DFT (PBEsol) predicts that In4TeS3 (space group Pm, no. 6) has a unit cell volume of 202.1 Å³ and a number of formula units Z of 1. r2SCAN meta-GGA predicts that HfPt5Be (space group P4/mmm, no. 123) has a unit cell volume of 105.2 Å³ and a number of atoms in the cell of 7.